Computed values

When a crystalline NbZrN$_{2}$/amorphous HfO$_{2}$ stack, with 4.5 interfacial O atoms per nm² is calculated with r²SCAN (remark: a learned potential made the glass), the separated-electrode WF is 5.650 eV. When a Co$_{3}$Mn/amorphous HfO$_{2}$ stack is calculated with r²SCAN (remark: a learned potential made the glass), the separated-electrode WF is 4.220 eV and the unrelaxed work of separation is 2.094 J m-2. We ran r²SCAN on Zn3Mn on amorphous ZrO2 (remark: a learned potential made the glass) and found that its separated-electrode WF is 4.090 eV and its unrelaxed work of separation is 0.921 J m-2. We ran r²SCAN on a crystalline V$_{3}$TiN$_{4}$/amorphous Al$_{2}$O$_{3}$ stack, with 4.5 interfacial O atoms per nm² (remark: a learned potential made the glass) and found that its separated-electrode WF is 5.805 eV. We ran r²SCAN on a Co$_{3}$Nb/amorphous HfO$_{2}$ stack (remark: a learned potential made the glass) and found that its separated-electrode WF is 4.15 eV and its unrelaxed work of separation is 2.33 J m-2.